First-principles data

Calculations on amorphous Ba40Al35Hf25 oxide with r²SCAN+rVV10 (remark: a learned potential made the glass) yield a Cahill-Pohl lower limit to the thermal conductivity at 300 K of 0.69 W/(m·K), a glass-limit thermal conductivity from Cahill's formula for T ≫ ΘD of 0.74 W/(m·K), a longitudinal elastic wave speed of 4.20 km s⁻¹ and a shear wave velocity of 2.21 km s⁻¹. With r²SCAN+rVV10, we obtain for amorphous Ge25As15Te60 (remark: a learned potential made the glass; its conductivities tend to be high) a Cahill-Pohl lower limit to the thermal conductivity at 300 K of 0.25 W/(m·K), a glass-limit thermal conductivity from Cahill's formula for T ≫ ΘD of 0.26 W/(m·K), a longitudinal elastic wave speed of 2.28 km s⁻¹ and a shear wave velocity of 1.23 km s⁻¹. With r²SCAN+rVV10, we obtain for Al₀.₇₃Si₀.₂₂Ba₀.₀₅O₁.₅₈₅ glass (remark: a learned potential made the glass) a Cahill-Pohl lower limit to the thermal conductivity at 300 K of 1.2 W/(m·K), a glass-limit thermal conductivity from Cahill's formula for T ≫ ΘD of 1.5 W/(m·K), a longitudinal elastic wave speed of 6.62 km s⁻¹ and a shear wave velocity of 3.78 km s⁻¹. With r²SCAN+rVV10, we obtain for Ga₂₇Ge₅Se₂₁Te₄₇ glass (remark: a learned potential made the glass; its conductivities tend to be high) a Cahill-Pohl lower limit to the thermal conductivity at 300 K of 0.28 W/(m·K), a glass-limit thermal conductivity from Cahill's formula for T ≫ ΘD of 0.28 W/(m·K), a longitudinal elastic wave speed of 2.44 km s⁻¹ and a shear wave velocity of 1.34 km s⁻¹. Calculations on C₀.₈₇Si₀.₁₃ glass (2.571 g/cm3) with r²SCAN+rVV10 (remark: a learned potential made the glass) yield a Cahill-Pohl lower limit to the thermal conductivity at 300 K of 1.8 W/(m·K), a glass-limit thermal conductivity from Cahill's formula for T ≫ ΘD of 3.4 W/(m·K), a longitudinal elastic wave speed of 12.1 km s⁻¹ and a shear wave velocity of 7.16 km s⁻¹. Calculations on B₀.₇Na₀.₃O₁.₂ glass with r²SCAN+rVV10 (remark: a learned potential made the glass) yield a Cahill-Pohl lower limit to the thermal conductivity at 300 K of 1.0 W/(m·K), a glass-limit thermal conductivity from Cahill's formula for T ≫ ΘD of 1.1 W/(m·K), a longitudinal elastic wave speed of 4.84 km s⁻¹ and a shear wave velocity of 2.65 km s⁻¹. Calculations on Sc₀.₄₆Al₀.₃₃La₀.₂₁O₁.₅ glass with r²SCAN+rVV10 (remark: a learned potential made the glass) yield a Cahill-Pohl lower limit to the thermal conductivity at 300 K of 1.1 W/(m·K), a glass-limit thermal conductivity from Cahill's formula for T ≫ ΘD of 1.3 W/(m·K), a longitudinal elastic wave speed of 6.22 km s⁻¹ and a shear wave velocity of 3.25 km s⁻¹. With r²SCAN+rVV10, we obtain for Si₀.₆₂Ca₀.₂₉Zr₀.₀₉O₁.₇₁ glass (remark: a learned potential made the glass) a Cahill-Pohl lower limit to the thermal conductivity at 300 K of 0.98 W/(m·K), a glass-limit thermal conductivity from Cahill's formula for T ≫ ΘD of 1.1 W/(m·K), a longitudinal elastic wave speed of 5.54 km s⁻¹ and a shear wave velocity of 3.11 km s⁻¹. Calculations on Ge₁₀S₁₀Sb₂₅Se₅₅ glass with r²SCAN+rVV10 (remark: a learned potential made the glass; its conductivities tend to be high) yield a Cahill-Pohl lower limit to the thermal conductivity at 300 K of 0.27 W/(m·K), a glass-limit thermal conductivity from Cahill's formula for T ≫ ΘD of 0.27 W/(m·K), a longitudinal elastic wave speed of 2.28 km s⁻¹ and a shear wave velocity of 1.24 km s⁻¹.